[SevenNet-0 (machine-learned potential)] lithium gold oxide (LiAuO2) (No. 63): unit-cell volume (16 atoms) = 200.5 Å³
[PBEsol] B2 NiAl (Pm-3m): unit-cell volume = 23.44 Å³, number of atoms in the cell = 2
[HSE06] Al3Ga5N6As2 (No. 156): unit-cell volume = 215.1 Å³, number of atoms in the cell = 16
[PBE] gallium aluminum antimonide (Ga2AlSb3) (No. 186): unit-cell volume = 361.3 Å³, number of formula units Z = 2
[r²SCAN] TmIn3 (Pm-3m): unit-cell volume = 95.72 Å³, number of atoms in the cell = 4, volume per atom = 23.93 Å³
[PBE+U] sodium lithium manganese oxide (NaLiMn2O3) (No. 19): unit-cell volume (28 atoms) = 356.7 Å³, volume per atom = 12.74 Å³
[PBEsol] intermetallic NaPdGa8 (No. 12) (remark: doubtful): unit-cell volume = 381.3 Å³, number of formula units Z = 2
[LDA] Pb4MgTe4Se (No. 12): unit-cell volume (20 atoms) = 596.0 Å³
[r²SCAN] intermetallic ScZr2Al (No. 119): unit-cell volume = 168.9 Å³, number of formula units Z = 2, volume per atom = 21.11 Å³
[LDA] Mg3Al (Pm-3m): unit-cell volume (Z = 1) = 79.96 Å³
[r2SCAN+SOC] ordered In0.5Ga0.5S (No. 11): unit-cell volume (8 atoms) = 225.9 Å³
[r²SCAN] intermetallic SrBi3 (No. 221): unit-cell volume = 129.0 Å³, number of formula units Z = 1